Calculated properties

1. PrAlO3(11-20)/SrTiO3(110) junction, fit 2: r2SCAN+rVV10 work of separation 3.52 J/m², shortest distance across 1.90 Å, interface dipole 0.286 eV
2. CaMg6VO8 (space group P4/mmm), 300 K: r2SCAN+U frequency below which heat is carried (50%) 104 cm-1, frequency below which heat is carried (90%) 260 cm-1